formula & space group & system & functional & remark & result \\
\hline
BaSrZnAs2 & Cmc21 & - & r2SCAN and r2SCAN+rVV10 & - & static k value 17 \\
HgMg3As16 & C2, No. 5 & - & r2SCAN meta-GGA & - & calculated energy gap 0.5 eV \\
LaPtZn3 & Cmcm & - & r2SCAN meta-GGA & - & EFG tensor eigenvalue V_zz for La 8.19 ×10²¹ V/m²; absolute value of the nuclear quadrupole coupling constant of lanthanum 40.8 MHz; highest-frequency La NQR line 8.63 MHz \\
InNb5 & Cmmm, No. 65 & - & r2SCAN meta-GGA & - & Nb-4d N(E_F) per eV per Nb atom 0.78; In-5s N(E_F) per eV per In atom 0.024; In-5p N(E_F) per eV per In atom 0.25 \\
GaAgZr & I4mm, No. 107 & - & r2SCAN meta-GGA & - & e-ph resistivity at room temperature (I ∥ ab) 14.88 micro-ohm cm; phonon-limited resistivity along the c axis at room temperature 23.25 micro-ohm cm; dimensionless electron–phonon coupling λ_el-ph 0.253; 300 K electron mean free path 10.53 nm \\
Pd5InP & P4/mmm & - & r2SCAN meta-GGA & - & ε″ (interband, 0.5 eV) 22; ε″ (interband, 0.75 eV) 40; ε″ (interband, 1 eV) 71; ε″ (interband, 1.25 eV) 43; ε″ (interband, 1.5 eV) 31; ε″ (interband, 2 eV) 24 \\
Fe5O3F7 & C2, No. 5 & - & r2SCAN+U & - & formation energy relative to the convex hull 43 meV/atom; mass density 4.44 g/cm3 \\
NbAmO4 & P2/c, No. 13 & - & r2SCAN meta-GGA & - & size of the spin moment per americium atom with spin-orbit interaction included 5.27 Bohr magnetons \\
Sc2SbSe & Pnma, No. 62 & - & r2SCAN meta-GGA & - & Sc-3d N(E_F) per eV per Sc atom 0.76; Sb-5s N(E_F) per eV per Sb atom 0.002; Sb-5p N(E_F) per eV per Sb atom 0.054; Se-4p N(E_F) per eV per Se atom 0.039 \\
BiKTe2 & R-3m, No. 166 & - & r2SCAN meta-GGA & - & lowest zone-center optical phonon frequency (negative if imaginary) 59.53 cm⁻¹; average lattice thermal conductivity at room temperature 1.565 W/mK; lattice contribution to the thermal conductivity normal to the c axis at room temperature 1.796 W/mK; c-axis phonon thermal conductivity κ_ph at room temperature 1.103 W/mK; average lattice thermal conductivity of the isotopically pure crystal at room temperature 1.574 W/mK \\
AlFe & Imma, No. 74 & +1% (001) biaxial strain & DFT-LDA & - & magnetization M 0.9 μB per atom \\
PdBa2 & I41/amd, No. 141 & - & r2SCAN meta-GGA & - & mean atomic volume 46 Å³/atom \\
a-Hf21.1Al8Ti5.5O65.3 & - & - & r2SCAN+rVV10 & a learned potential made the glass & ρ 7.569 g/cm3; Young's modulus of elasticity 161.525 GPa; average cation CN 6.000; mean bond length 2.034 Å; formation energy -3.555 eV/atom \\
TiTl4S4 & P21/c, No. 14 & start: r²SCAN & GW (G₀W₀@r2SCAN) & - & calculated energy gap 3.3 eV \\
GeO2(101) [P42/mnm] deposited on PrNbO4(110) [C2/c] & - & - & r2SCAN+rVV10 with HSE06 band edges & 4f levels left out & valence band lineup (GeO2 measured from PrNbO4) -0.53 eV; conduction band lineup (GeO2 measured from PrNbO4) -2.02 eV \\
Hg4Te3Se & I-42m, No. 121 & (001) surface & r2SCAN meta-GGA & on the second side of (001), C next to Hg, H to Se & r2SCAN dissociative adsorption energy of CH4 (adjacent fragments) 1.28 eV \\